Computed values

According to r2SCAN+rVV10, Li$_2$Al$_2$SeSCl$_4$ (P1) has a volume of the unit cell (10 atoms) of 233.1 Å³.
According to BEEF-vdW, Ti$_2$Pd$_2$Zn$_2$InAl (P$\bar{4}$m2) has a volume of the conventional unit cell of 130.0 Å³ and a number of formula units Z of 1.
At the r²SCAN level, Pt$_3$TiNi$_2$Al$_9$ (R3) shows a cell volume V (hexagonal axes, 45 atoms) of 706.3 Å³.
According to r2SCAN+rVV10, SnWSSe$_3$ (Pm) has a conventional cell volume (6 atoms) of 142.5 Å³.
According to GGA-PBEsol, IrCuAl (Fmmm) has a cell volume (Z = 8) of 326.4 Å³.
At the r²SCAN level, Hf$_3$Nb$_6$C$_8$ (P$\bar{3}$1m) shows a unit cell volume of 209.3 Å³ and a number of atoms in the cell of 17.
According to MS0, Ta$_4$NbW (C2/m) has a volume of the conventional unit cell (Z = 2) of 206.2 Å³.
At the GGA-PBEsol level, MgSc$_3$Ru$_2$Ir$_2$Zn$_4$ (Cm) shows a conventional cell volume (Z = 2) of 366.1 Å³.
According to r²SCAN, ScNb$_2$VB$_4$ (Amm2) has a unit cell volume (16 atoms) of 178.4 Å³.
According to r²SCAN, Rh$_2$NiAl$_3$ (P4/mmm) has a unit cell volume (Z = 1) of 76.50 Å³.
At the HSE06+D3 level, zirconium(IV) selenide (ZrSe$_2$) (P$\bar{3}$m1) shows a unit cell volume of 71.25 Å³, a number of atoms in the cell of 3 and a volume per atom of 23.75 Å³.
At the r2SCAN+SOC level, Ti$_3$Mo$_2$ (R$\bar{3}$m) shows a volume of the unit cell (hexagonal axes, Z = 3) of 243.0 Å³.
At the r2SCAN+U level, V$_3$O$_2$F$_5$ (Immm) shows a unit cell volume (Z = 4) of 629.6 Å³ and a volume per atom of 15.74 Å³.
According to PET-OMat-S (machine-learned potential), ErNiSb (F$\bar{4}$3m) has a cell volume of 251.1 Å³ and a number of atoms in the cell of 12.
At the HSE level, Ac$_2$HfN$_2$S$_2$ (I4/mmm) shows a volume of the unit cell of 279.1 Å³ and a number of atoms in the cell of 14.
At the MACE-MPA-0 (machine-learned potential) level, Pt$_7$Ni (Fm$\bar{3}$m) shows a unit cell volume of 486.5 Å³ and a number of formula units Z of 4.
At the r²SCAN level, Sr$_2$PtHfO$_6$ (I4/m) shows a unit cell volume of 259.0 Å³ and a number of formula units Z of 2.
At the GGA-PBE level, IrCoNiSi$_6$ (I4mm) shows a unit cell volume (Z = 2) of 250.4 Å³ and a volume per atom of 13.91 Å³.
According to BEEF-vdW, FrHgCu$_2$S$_2$ (C2/m) has a volume of the conventional unit cell (Z = 2) of 383.5 Å³ and a volume per atom of 31.96 Å³.
According to PBEsol+U, GdAgGa$_2$Al (I$\bar{4}$m2) has a unit cell volume of 187.4 Å³ and a number of formula units Z of 2.
At the MS0 level, HfTaV2C4 (Cmmm) shows a unit cell volume (Z = 2) of 166.4 Å³.
At the HSE level, Pd4Au (C2/m) shows a volume of the unit cell of 154.6 Å³ and a number of atoms in the cell of 10.
According to r²SCAN, LaWO$_4$F (C2/m) has a conventional cell volume of 525.6 Å³ and a number of atoms in the cell of 28.
According to GGA-PBE, β-iron monoboride has a conventional cell volume of 64.25 Å³ and a number of formula units Z of 4.
At the r²SCAN level, GaTiPN4 (I-4) shows a unit cell volume (14 atoms) of 166.3 Å³.
At the MS0 level, AcOH (R$\bar{3}$m) shows a unit-cell volume (hexagonal axes, Z = 6) of 313.0 Å³.
At the r2SCAN+rVV10 level, TlICl (I4/mmm) shows a cell volume (12 atoms) of 428.4 Å³.
At the MACE-MPA-0 (machine-learned potential) level, YSc$_2$InC (P4/mmm) shows a unit cell volume (Z = 1) of 101.9 Å³.
At the PET-OMAD-S (machine-learned potential) level, WMoO6 (Imma) shows a unit cell volume of 446.4 Å³ and a number of formula units Z of 4.
According to r²SCAN, yttrium monoaluminate perovskite has a volume of the unit cell (20 atoms) of 203.6 Å³.
According to r²SCAN, Pd$_2$SeS (P4$_2$) has a unit cell volume (16 atoms) of 300.0 Å³ and a volume per atom of 18.75 Å³.
According to MS-PBEl, SrLaAg$_2$Ga$_2$ (P$\bar{3}$m1) has a volume of the unit cell of 153.4 Å³ and a number of atoms in the cell of 6.